Simulation summary

With r2SCAN+rVV10, against HSE06's band edges, we obtain for the point defect H_i in Ag2CdSnTe3S (Cm) a formation energy of interstitial H⁺ with the Fermi level at the valence band maximum of 0.97 eV.